Simulation summary

We ran DFT-PBEsol on C4Si2TaTi (space group P3m1) and found that its conventional cell volume (Z = 1) is 95.24 Å³ and its volume per atom is 11.90 Å³.
We ran DFT-PBE on AlAuCa (space group Pnma) and found that its conventional cell volume (12 atoms) is 260.3 Å³ and its volume per atom is 21.69 Å³.
When In4BSb5 (space group R3m) is calculated with DFT-r2SCAN, the conventional cell volume (hexagonal axes, Z = 3) is 956.7 Å³.
We ran r2SCAN+rVV10 on C12H18N2O4 (space group P2_1) and found that its conventional cell volume (72 atoms) is 586.1 Å³.
When Se4Sn2Te2Ti (space group C2/m) is calculated with vdW-DF3-opt2 (remark: doubtful: this method may have relaxed the cell to another structure than the given one), the conventional cell volume is 487.0 Å³, the number of formula units Z is 2 and the volume per atom is 27.06 Å³.
We ran DFT-r2SCAN on Hf3NbRu2 (space group P4/mmm) and found that its conventional cell volume is 107.3 Å³ and its number of atoms in the cell is 6.
We ran DFT-PBEsol on CuAu-ordered AlGaN2 (space group P-4m2) and found that its conventional cell volume (4 atoms) is 43.68 Å³.
We ran DFT-r2SCAN on CI4Zn4 (space group I4/mmm) and found that its conventional cell volume is 413.8 Å³, its number of atoms in the cell is 18 and its volume per atom is 22.99 Å³.
When GeS3 (space group I2_12_12_1) is calculated with r2SCAN+rVV10, the conventional cell volume (Z = 4) is 382.2 Å³ and the volume per atom is 23.89 Å³.
We ran DFT-PBEsol on Sc2CdGa (space group Immm) and found that its conventional cell volume (8 atoms) is 157.0 Å³.
We ran DFT (LDA) on Br2Ca (space group Fm-3m) and found that its conventional cell volume is 332.4 Å³ and its number of atoms in the cell is 12.
When SrZnOS (space group P63mc) is calculated with PET-MAD-S 1.6 (machine-learned potential), the conventional cell volume (Z = 2) is 153.1 Å³.
When IrSi2Ti (space group Pmn2_1) is calculated with PET-OMat-S (machine-learned potential), the conventional cell volume (Z = 2) is 121.3 Å³ and the volume per atom is 15.17 Å³.
We ran DFT-PBEsol on CFe2SnW (space group P4/mmm) and found that its conventional cell volume is 63.11 Å³, its number of atoms in the cell is 5 and its volume per atom is 12.62 Å³.
When Lu3Nb2WO12 (space group P-1) is calculated with DFT-r2SCAN, the conventional cell volume is 439.2 Å³, the number of formula units Z is 2 and the volume per atom is 12.20 Å³.
When Na2NbO6Ta (space group R3) is calculated with DFT (LDA), the conventional cell volume (hexagonal axes) is 345.1 Å³ and the number of formula units Z is 3.